DFT results

At the r²SCAN+rVV10 level, HgZn2Se3 (space group No. 44) shows a net moment of 0.00 μB per formula unit.

At the r2SCAN level, Nb4VSn2 (space group R-3m) shows a total spin moment of 1.24 μB/formula unit.

According to r2SCAN, Co5AlSi2 (space group No. 123) has a magnetic moment of 5.99 μB per formula unit.

According to r2SCAN, CuScZr2S6 (space group P-31m) has a total magnetic moment of 0.00 μB per formula unit.

At the HSE12s level, SrYFe2O5 (space group No. 123) (remark: other calculations of this phase find no net moment) shows a net magnetic moment of 9.0 μB per formula unit.

According to r²SCAN+U, Pb3NiF4 (space group No. 215) (remark: the magnetic order is undecided) has a total spin moment of 0.10 μB per formula unit.

At the HSE06 level, ZrMo2O8 (space group No. 15) shows a total spin moment per formula unit of 0.00 μB.

At the PBE+D3(BJ) level, VS2 (space group No. 194) (remark: other calculations of this phase find no net moment) shows a magnetic moment of 0.68 μB per formula unit.

According to r2SCAN, NiSbO4 (space group No. 65) has a magnetic moment of 1.00 μB/formula unit.

At the r²SCAN+rVV10 level, Mn2TiS6 (space group P-3m1) shows a total magnetic moment of 6.00 μB per formula unit.

At the HSE06 level, ScZnPO (space group No. 166) shows a magnetic moment per formula unit of 0.00 μB.

According to r²SCAN+rVV10, α-Zn2V2O7 has a net moment per formula unit of 0.00 μB.

According to HSE06, EuInAlGe2 (space group No. 156) (remark: another spin order may be lower) has a magnetic moment of 6.99 μB per formula unit.

At the r²SCAN+U level, Ba10HgPtV6O24 (space group No. 156) shows a magnetic moment of 0.00 μB per formula unit.

At the PBE level, TiNbCo4Al2 (space group No. 166) shows a magnetic moment of 3.00 μB per formula unit.

According to r²SCAN+rVV10, AlSi8C8N (space group No. 156) has a total magnetic moment of 0.00 μB per formula unit.